[GGA-PBEsol] potassium lanthanum chromium oxide KLaCrO3 (No. 5): magnetic moment = 0.00 μB/formula unit
[MS2] CrPt2Al (P4/mmm): magnetic moment per formula unit = 0.00 μB
[r2SCAN+rVV10] P2O2Cl2F2 (No. 11): total magnetic moment = 0.00 μB/formula unit
[LDA] niobium vanadium sulfide NbVS4 (No. 187): total magnetic moment = 0.41 μB/formula unit
[r²SCAN] MgHgIn2 (I4/mmm): net moment = 0.00 μB per formula unit
[r²SCAN] nickel rhodium sulfide NiRh2S4 (No. 227): magnetic moment per formula unit = 0.00 μB
[GGA-PBEsol] barium palladium germanide BaPd2Ge2 (No. 139): net moment per formula unit = 0.00 μB
[r²SCAN] Ra2LuBiO6 (Fm-3m): net magnetic moment per formula unit = 0.00 μB
[rev-vdW-DF2] Al4TlP3S2 (No. 115): total magnetic moment per formula unit = 0.00 μB
[LDA] H4MnO2Cl2 (No. 12) (remark: other calculations of this phase find no net moment): magnetic moment = 5.00 μB/formula unit
[BEEF-vdW] Cr2(SO4)3 (R-3) (remark: in its own antiferromagnetic order): net moment = 0.00 μB/formula unit
[r²SCAN] intermetallic NbFe12Co3Be32 (No. 119): net moment = 31.87 μB/formula unit
[r²SCAN] SrGa2Si2O8 (C2/c): net magnetic moment per formula unit = 0.00 μB
[vdW-DF2] rhodium manganese nickel selenide RhMnNi2Se8 (No. 12) (remark: not the ground state): total spin moment per formula unit = 2.51 μB
[r2SCAN+U] PrVO4 (I41/amd) (remark: 4f moments left out): net magnetic moment = 0.00 μB/formula unit
[r²SCAN] intermetallic Cu2Be (No. 227): magnetic moment = 0.00 μB/formula unit